| formula | symmetry | case | theory | remark | result |
|---|---|---|---|---|---|
| B20 CoGe | P213 | no spin | DFT-r2SCAN | - | volume 12.0 Å³/atom |
| Ta4Ir5Ga | Pmmm | - | DFT-r2SCAN | - | reflectance (450 nm) 53 %; reflectance (550 nm) 51 %; reflectance (633 nm) 48 %; reflectance (650 nm) 46 % |
| trigonal HfW₂Se₄Te₂ | P3m1, No. 156 | - | rVV10 | - | density of states within about 0.2 eV of the Fermi level 0.388 states/eV per atom |
| monoclinic C₁₃H₁₀N₄Se₅ | C2, No. 5 | - | r2SCAN+D3(BJ) | doubtful: the cells may differ in a second way, such as a distortion that only some of them made, so their differences needn't come from the stated change | density 2.567 g/cm³; mean distance to the nearest neighbour 1.267 Å; lattice constant a 18.63 Å; lattice constant b 5.969 Å; lattice constant c 7.504 Å; β of the conventional cell 106.9 ° |
| a-Hf–Nb–Mg–Al–O (18.5 at.% Hf, 8.4 at.% Nb, 4 at.% Mg, 2.7 at.% Al and 66.3 at.% O) | - | - | r2SCAN+rVV10 | a learned potential made the glass | density 7.204 g/cm³; Young's modulus 129.362 GPa; mean coordination of the cations 5.981; mean bond length 2.048 Å; formation energy -3.376 eV/atom |
| LiRhO2 | Fd-3m | - | DFT-r2SCAN | - | mean phonon frequency (Li) 260 cm-1; mean phonon frequency (Rh) 256 cm-1; mean phonon frequency (O) 448 cm-1 |
| trigonal MgMn₂O₈ | P3̄m1, No. 164 | two-dimensional crystal, 3 layers | r2SCAN+rVV10 | - | cleavage energy 0.37 J/m2 |
| monoclinic WAlO₄ | C2/m, No. 12 | +1.5% shear strain between [100] and [010] | PET-MAD-S 1.6+D3(BJ) (machine-learned potential) | - | energy relative to the unstrained cell 1.026 meV/atom; shear stress 2.285 GPa |